With r2SCAN, we obtain for CdHgSn2S4 (P3m1, No. 156) a unit-cell volume of 214.2 Å³, a number of formula units Z of 1 and a volume per atom of 26.77 Å³. With PBEsol, we obtain for Zn4S3Se (Pm, No. 6) a unit-cell volume of 319.2 Å³, a number of formula units Z of 2 and a volume per atom of 19.95 Å³. Calculations on Ga2Al2BAs5 (R3m) with GFN1-xTB (tight binding) yield a unit-cell volume (hexagonal axes, 30 atoms) of 625.7 Å³. Calculations on Ir3Al3Si (R-3m, No. 166) with PET-OMat-S (machine-learned potential) yield a unit-cell volume (hexagonal axes) of 315.5 Å³ and a number of formula units Z of 3.